{"formula": "Ba6RuAg", "sg": "P-31c", "xc": "r2SCAN", "total spin moment [μB per formula unit]": 0.74}
{"formula": "Ag2MgSnS4", "sg": "I-42m", "xc": "HSE06", "total spin moment per formula unit [μB]": 0.00}
{"formula": "CrF", "sg": "Pnma", "xc": "r2SCAN+U", "magnetic moment [μB per formula unit]": 0.00}
{"formula": "Al2GeO5", "sg": "Cmcm", "xc": "r2SCAN", "magnetic moment [μB per formula unit]": 0.00}
{"formula": "cubic Heusler Mn3Ga", "xc": "PBEsol", "magnetic moment [μB per formula unit]": 0.05}
{"formula": "Co2Ga2Se5", "sg": "P-3m1", "xc": "rVV10", "remark": "another spin order may be lower", "magnetic moment per formula unit [μB]": 2.00}
{"formula": "Ba4Zn3Ga5", "sg": "P-6m2", "xc": "r2SCAN", "total magnetic moment [μB/formula unit]": 0.1}
{"formula": "Ni3Pt", "sg": "R-3m", "xc": "LDA", "magnetic moment per formula unit [μB]": 2.11}
{"formula": "MgCdSn2P4", "sg": "I-4", "xc": "HSEsol", "total magnetic moment per formula unit [μB]": 0.00}
{"formula": "LaMg3N3", "sg": "P6_3/mmc", "xc": "r2SCAN+rVV10", "magnetic moment [μB/formula unit]": 0.00}
{"formula": "LiCuPO4", "sg": "Pnma", "xc": "HSE06", "magnetic moment [μB/formula unit]": 0.00}
{"formula": "Bi2Ge3Te6", "sg": "R3m", "xc": "optB86b-vdW", "magnetic moment [μB/formula unit]": 0.00}